Compound, Space group, Case, Theory, Remark, Result, experimental value
Sr2AuGa, R3m, -, TPSS, -, computed electronic band gap 0.00 eV, -
Mg2Ba2GeSi, P-6m2, -, DFT-r2SCAN, -, hull distance 91 meV/atom; cohesive energy E_c 3.14 eV/atom; D_calc 3.82 g/cm^3, -
W0.5Rh0.5O2, P42/mnm, random alloy, r2SCAN+U, -, enthalpy of formation -1.64 eV/atom, -
GaMgLi2, R-3m, (01-15) surface, DFT-r2SCAN, -, surface energy σ 0.67 J m⁻², -
c-BN(110)/RaF2(110) interface, -, -, r2SCAN+rVV10, -, work of separation 0.85 J m⁻²; shortest nearest-neighbour distance across the interface 1.48 Å; dipole-induced potential shift at the interface 2.74 eV, -
SrTeO3, P21/c, electrons, HSE06 + SOC, -, (PF/τ)_max (300 K) 7.0 ×10¹⁰ W/(m K² s); (PF/τ)_max (600 K) 15 ×10¹⁰ W/(m K² s); (PF/τ)_max (900 K) 21 ×10¹⁰ W/(m K² s), -
Cs2DyErSe4, P-3m1, -, r2SCAN+rVV10, -, m_e* 0.48 m₀, -
CrIr4CuGa2, P4/mmm, -, DFT-r2SCAN, -, "resistivity × MFP, worst axis 24.1 ×10⁻¹⁶ Ω m²", -
Co3CrN4, I-42m, -, DFT-r2SCAN, -, real permittivity ε′ at 633 nm -0.18; imaginary relative permittivity (2nk) at 633 nm 20, -
VRe5N3, P63mc, -, DFT-r2SCAN, -, net magnetization 0.00 μB/atom, -
film of SrPd2(100) on K2Se3(010), -, -, r2SCAN+rVV10 with HSE06 band edges, this method failed a lab check: a barrier's change between two metals on one substrate, barrier height Φ_Bn 0.14 eV; barrier height Φ_Bp 1.34 eV, -
Bi2Ba4O, I4mm, -, "derived from AMSET without the carriers' screening of phonons (r2SCAN's bands fitted to HSE06's, with spin-orbit coupling), and from the phonons' Boltzmann equation (r2SCAN)", -, "dimensionless figure of merit at 600 K, optimized over hole concentration, with the phonon thermal conductivity scaled from 300 K 0.351", -
In3Co4Mn, R-3m, +1.5% (0001) biaxial strain, DFT-PBEsol, -, lattice constant a 4.320 Å; lattice constant c 20.81 Å; D_calc 9.410 g/cm^3; avg. NN distance r_NN 2.534 Å; distance from manganese to the closest atom in its first coordination shell 2.534 Å; d_max from Mn to its first coordination shell 2.638 Å, -
double perovskite AgScCs2Br6, -, -, DD-r2SCANH, -, computed smallest direct gap 5.457 eV, -
Al2Ga2InSb5, C2, -, DFT-r2SCAN, -, ε_elec from r2SCAN 12.66, -
Ti3GaC, P2/m, -, DFT-r2SCAN, -, shortest Ti–C bond length 2.06 Å; shortest Ti–Ga bond length 2.79 Å, -
gamma-InSe, R3m, -1.5% uniaxial strain along [1-100], HSE06+D3(BJ), -, computed smallest direct gap 1.254 eV, "unstrained InSe (rhombohedral, R3m): smallest direct gap = 1.35 eV"
SrYMg4Co2, Amm2, -, DFT-HSE06, "doubtful: a missing or small moment may come from starting with too little spin, or none", atomic volume 21.9 A^3/atom, -
Ga2BaB2O7, Cmcm, -, r2SCAN+rVV10, -, D_calc 4.66 g/cm^3; energy above the convex hull of competing phases 9 meV/atom; cohesive energy E_c 6.02 eV/atom, -
Sr2Au3Zn2, Cmcm, -, DFT-r2SCAN, -, computed band gap in the presence of spin-orbit coupling 0.00 eV, -
BiInSe3, Cmc21, holes, r2SCAN + SOC, "The undoped crystal's own electrons and holes change the coefficient by 10 μV/K or more up to 10¹⁸ per cm³ at 900 K, and the second set's often at heavier doping and lower temperature too. Those values hang on the gap, and on giving electrons and holes the same relaxation time. r2SCAN usually makes a gap too narrow. HSE06 gives these bands a gap of 1.15 eV", Seebeck coefficient S at T = 300 K and doping concentration 1e+18 cm⁻³ 499 μV K⁻¹; Seebeck coefficient S at T = 300 K and doping concentration 1e+19 cm⁻³ 312 μV K⁻¹; Seebeck coefficient S at T = 300 K and doping concentration 1e+20 cm⁻³ 173 μV K⁻¹; Seebeck coefficient S at T = 300 K and doping concentration 1e+21 cm⁻³ 60 μV K⁻¹, -
RuYLa2, Pnma, -, DFT-r2SCAN, -, plasma energy ħω_p 1.87 eV; square root of the mean-square Fermi velocity 1.99 ×10⁵ m/s; product of electrical resistivity ρ and carrier mean free path λ 30.3 ×10⁻¹⁶ Ω m²; smallest principal plasma frequency 1.73 eV; Drude plasma energy (maximum over directions) 1.97 eV; resistivity–mean free path product along the best axis 27.9 ×10⁻¹⁶ Ω m², -
Cu4MnS5, I-4, +2% (001) biaxial strain, DFT-PBEsol, -, perpendicular strain ε_⊥ along the (001) normal -2.821 %, -
Hf3Cu2Tl2Se8, C2/m, -, r2SCAN+rVV10, -, m_e* 0.63 m₀, -
HgAg2SiSe4, I-42m, sheared by +6.75% between the [110] and [001] axes, DFT-PBEsol, -, computed electronic band gap 0.00 eV, -
Tl2SrPbBr6, R3, -, DFT-PBEsol, -, static dielectric constant 11.4, -
AlInCu2S4, I-4, holes, r2SCAN + SOC, "The undoped crystal's own electrons and holes change the coefficient by 10 μV/K or more up to 10¹⁸ per cm³ at 900 K, and the second set's often at heavier doping and lower temperature too. Those values hang on the gap, and on giving electrons and holes the same relaxation time. r2SCAN usually makes a gap too narrow. HSE06 gives these bands a gap of 2.06 eV", (PF/τ)_max (300 K) 20 ×10¹⁰ W/(m K² s); (PF/τ)_max (600 K) 44 ×10¹⁰ W/(m K² s); (PF/τ)_max (900 K) 56 ×10¹⁰ W/(m K² s), -
Cu4Ca3Si4, Immm, -, DFT-r2SCAN, -, mean imaginary part of the interband dielectric function from 800 to 2500 nm 21, -
RuTlO3, Fd-3m, -, DFT-HSE06, -, computed electronic band gap 0.00 eV, -
Sn4AsTe2S, P2/m, -, r2SCAN+rVV10, -, mean Bader charge on tin atoms 0.78 e; mean Bader charge on arsenic atoms -0.81 e; mean Bader charge on tellurium atoms -0.65 e; mean Bader charge on sulfur atoms -1.01 e, -
BiSnZnSb, R3m, -, DFT-HSE06, -, computed electronic band gap 0.00 eV, -
P4/nmm SnO(001) on Cmc21 Sr2Nb2O7(010), -, -, r2SCAN+rVV10, -, work of separation 0.36 J m⁻²; shortest nearest-neighbour distance across the interface 3.46 Å; dipole-induced potential shift at the interface -0.02 eV, -